Calculations on AgPd [No. 12] with r2SCAN yield a bulk modulus B_0 of 140 GPa. With r2SCAN, we obtain for BaSm2O4 [Pnma] a second-order elastic constant C11 of 156 GPa, a second-order elastic constant C12 of 71.8 GPa, a second-order elastic constant C13 of 65.0 GPa, a second-order elastic constant C22 of 244 GPa, a second-order elastic constant C23 of 87.0 GPa and a second-order elastic constant C33 of 188 GPa. Calculations on rhombohedral scandium borate (10-14) covered by fcc copper(111) with r2SCAN+rVV10 with HSE06 band edges (remark: this method failed a lab check: a barrier's change between two metals on one substrate) yield an n-type Schottky barrier height of 2.09 eV and a p-type Schottky barrier height of 4.23 eV. With r2SCAN with HSE06's shift, we obtain for Se0.54Ge0.27As0.19 glass (remark: a learned potential made the glass) an index of refraction at 1550 nm of 2.819.